Calculated properties

AlPSb (Sb fraction 0.625)/GaPSb (Sb fraction 0.6875) heterojunction, (110) orientation, at the in-plane lattice constant of InP by HSE06 with spin–orbit coupling → valence band offset ΔE$_v$ (positive if lower in the second layer) -0.529 eV, theoretical E$_g$(first layer) 1.375 eV, theoretical E$_g$(second layer) 0.833 eV
AlGaN (Al fraction 0.875)/AlGaN (Al fraction 0.25) heterojunction, (0001) orientation, at the in-plane lattice constant of AlN by HSE06 with spin–orbit coupling (remark: this method failed a lab check: barrier for holes) → valence band offset ΔE$_v$ (positive if lower in the second layer) -0.599 eV
Cd0.5Mg0.5Te/InSb on InSb(110) by HSE06 with spin–orbit coupling → valence band offset ΔE$_v$ (positive if lower in the second layer) -1.090 eV, theoretical E$_g$(first layer) 2.039 eV, theoretical E$_g$(second layer) 0.077 eV
AlGaN (Al fraction 0.5)/In$_{0.1875}$Al$_{0.375}$Ga$_{0.4375}$N heterojunction, (0001) orientation, at the in-plane lattice constant of GaN by HSE06 with spin–orbit coupling (remark: this method failed a lab check: barrier for holes) → valence band offset ΔE$_v$ (positive if lower in the second layer) -0.270 eV
LaAl$_{0.5}$Y$_{0.5}$O$_3$/La$_{0.5}$Bi$_{0.5}$ScO$_3$ heterojunction, (001) orientation, at the in-plane lattice constant of LaInO$_3$ by a dielectric-dependent hybrid with spin–orbit coupling → valence band offset ΔE$_v$ (positive if lower in the second layer) -0.638 eV, theoretical E$_g$(first layer) 6.503 eV, theoretical E$_g$(second layer) 3.857 eV
germanium/In$_{0.375}$Ga$_{0.625}$As$_{0.875}$P$_{0.125}$ heterojunction, (110) orientation, at the in-plane lattice constant of GaAs by HSE06 with spin–orbit coupling → valence band offset ΔE$_v$ (positive if lower in the second layer) 0.433 eV, theoretical E$_g$(first layer) 0.711 eV, theoretical E$_g$(second layer) 1.00 eV
β-Al$_{0.75}$In$_{0.5}$Ga$_{0.75}$O$_3$/β-(In$_{0.125}$Ga$_{0.875}$)$_2$O$_3$ heterojunction, (−201) orientation, at the in-plane lattice constant of β-Ga$_2$O$_3$ by a dielectric-dependent hybrid with spin–orbit coupling (remark: this method failed a lab check: barrier for holes) → valence band offset ΔE$_v$ (positive if lower in the second layer) 0.149 eV
SrSnO3/SrZrO3 on Sr0.5Ca0.5HfO3(001) by a dielectric-dependent hybrid with spin–orbit coupling → valence band offset ΔE$_v$ (positive if lower in the second layer) -0.137 eV, theoretical E$_g$(first layer) 4.326 eV, theoretical E$_g$(second layer) 5.876 eV
β-Al1.5Ga0.5O3/β-Ga2O3 on β-Al0.75Ga1.25O3(001) by a dielectric-dependent hybrid with spin–orbit coupling (remark: this method failed a lab check: barrier for holes) → valence band offset ΔE$_v$ (positive if lower in the second layer) -0.269 eV
β-(Al$_{0.75}$In$_{0.25}$)$_2$O$_3$/β-Al$_{0.75}$In$_{0.25}$GaO$_3$ heterojunction, (010) orientation, at the in-plane lattice constant of β-Ga$_2$O$_3$ by a dielectric-dependent hybrid with spin–orbit coupling (remark: this method failed a lab check: barrier for holes) → valence band offset ΔE$_v$ (positive if lower in the second layer) -0.262 eV
Sr$_{0.5}$Pb$_{0.5}$ZrO$_3$/calcium zirconate heterojunction, (001) orientation, at the in-plane lattice constant of PbSnO$_3$ by a dielectric-dependent hybrid with spin–orbit coupling → valence band offset ΔE$_v$ (positive if lower in the second layer) 1.232 eV, theoretical E$_g$(first layer) 4.213 eV, theoretical E$_g$(second layer) 6.050 eV
In$_{0.125}$Al$_{0.625}$Ga$_{0.25}$N/gallium nitride heterojunction, (10−10) orientation, at the in-plane lattice constant of GaN by HSE06 with spin–orbit coupling (remark: this method failed a lab check: barrier for holes) → valence band offset ΔE$_v$ (positive if lower in the second layer) -0.242 eV